Calculated properties

Sr2Pt2Sn3 in C2/m by DFT-r2SCAN => states at the Fermi level per eV per atom of its element (Sr 4d) 0.49, states at the Fermi level per eV per atom of its element (Pt 5d) 0.22, states at the Fermi level per eV per atom of its element (Sn 5s) 0.054, states at the Fermi level per eV per atom of its element (Sn 5p) 0.41
Ti2MnCu in P4/mmm by DFT-r2SCAN => elastic constant (C11) 276 GPa, elastic constant (C12) 115 GPa, elastic constant (C13) 126 GPa, elastic constant (C33) 213 GPa, elastic constant (C44) 52.6 GPa, elastic constant (C66) 56.7 GPa
Rb3Nb2Br9 in P63/mmc, (0001) surface, ending in Rb over 3 Br by r2SCAN+rVV10 => surface energy 0.19 J/m2
ilmenite NiTiO3 in R-3, -2% uniaxial strain along [0001] by MACE-MPA-0 (machine-learned potential) => energy relative to the unstrained cell 2.625 meV/atom, uniaxial stress, positive in tension -3.940 GPa
NbIr2Co in Amm2 by DFT-PBEsol => bulk modulus 315 GPa
Bi2(SO4)3 in C2/c by DFT-r2SCAN => percent change of axes for 1 percent of volume (a) 0.26, percent change of axes for 1 percent of volume (b) 0.17, percent change of axes for 1 percent of volume (c) 0.57
Ru4Al13 in C2/m, (001) surface, ending in Al over Al and 2 Ru by DFT-r2SCAN => work function 4.41 eV
Ca2GaMoO6 in P21/c, (001) surface, ending in half a plane of Ca2O2 over 2 O, from the bulk band edges by r2SCAN+U => surface ionization energy 2.98 eV
BaSrAs2 in P-62m by r2SCAN + spin-orbit coupling (remark: The undoped crystal's own electrons and holes change the coefficient by 10 μV/K or more up to 10¹⁸ per cm³ at 600 K and up to 10¹⁹ at 900 K, and the second set's often at heavier doping and lower temperature too. Those values, of which some even have their sign reversed, hang on the gap, and on giving electrons and holes the same relaxation time. r2SCAN usually makes a gap too narrow. HSE06 gives these bands a gap of 0.82 eV) => undoped Seebeck coefficient with scattering by density of states (300 K) -521 μV/K, undoped Seebeck coefficient with scattering by density of states (600 K) -239 μV/K, undoped Seebeck coefficient with scattering by density of states (900 K) -205 μV/K
Ti4PtLi in P4/mmm by DFT-PBEsol => calculated band gap 0.00 eV
IrNi6Cu in P4/mmm by r2SCAN+rVV10 (remark: doubtful: it includes the strain energy of another functional's geometry) => energy of formation 0.03 eV/atom
4H-SiC in P63mc, P on Si's site next to interstitial N by DFT-r2SCAN (remark: N_i can rearrange into a lower defect) => binding energy (positive if they attract) (P_Si(+1) + N_i(+1) → P_Si–N_i(+2)) -0.22 eV, binding energy (positive if they attract) (P_Si(+1) + N_i(0) → P_Si–N_i(+1)) 0.51 eV, binding energy (positive if they attract) (P_Si(+1) + N_i(-1) → P_Si–N_i(0)) 1.00 eV